crystal	space group	theory	result
intermetallic Ni3Ag3Sn2	P-6m2	SevenNet-l3i5 (machine-learned potential)	cell volume V (8 atoms) 129.5 Å³
mercury(I) oxide	Cmcm	r2SCAN+rVV10	unit cell volume 230.0 Å³; number of atoms in the cell 12
BCT-zinc oxide	-	r2SCAN+rVV10	unit-cell volume 97.76 Å³; number of formula units Z 4
intermetallic EuNiSn3	I4mm	GGA-PBEsol	cell volume (10 atoms) 231.7 Å³; volume per atom 23.17 Å³
NbRuMo6	P4/mmm	PET-OMat-S (machine-learned potential)	conventional cell volume 126.9 Å³; number of atoms in the cell 8
Ti3Hf3C4Si2	P3m1	SevenNet-l3i5 (machine-learned potential)	conventional cell volume 161.4 Å³; number of formula units Z 1
Ti2Ta2Se7Te	Pm	rev-vdW-DF2	unit-cell volume 268.7 Å³; number of formula units Z 1; volume per atom 22.39 Å³
Hf3RuZn2	P4/mmm	r2SCAN meta-GGA	unit cell volume (6 atoms) 104.3 Å³; volume per atom 17.38 Å³
KCaPO4	P2_1/c	BLYP	unit cell volume (Z = 8) 998.4 Å³
GdRh2Si2 (gadolinium rhodium silicide)	I4/mmm	DFT-LDA	volume of the conventional unit cell 157.7 Å³; number of formula units Z 2
SiBr2Cl4	C2	r2SCAN+rVV10	unit-cell volume 451.5 Å³; number of atoms in the cell 14
MgIn2SiN4	I-42m	HSE06 hybrid DFT	conventional cell volume 205.8 Å³; number of atoms in the cell 16
Sc2ZrCoCu2Al3	Amm2	r2SCAN meta-GGA	unit cell volume 293.1 Å³; number of formula units Z 2
Zn2Hg2SSe2Te	Pmm2	r2SCAN+D3(BJ)-ATM	conventional cell volume 208.5 Å³; number of atoms in the cell 8
HfMoSi2	Pmm2	r2SCAN meta-GGA	unit-cell volume (Z = 1) 64.16 Å³
CoVO4 (cobalt vanadium oxide)	Cmcm	SevenNet-0 (machine-learned potential)	unit cell volume (Z = 4) 269.9 Å³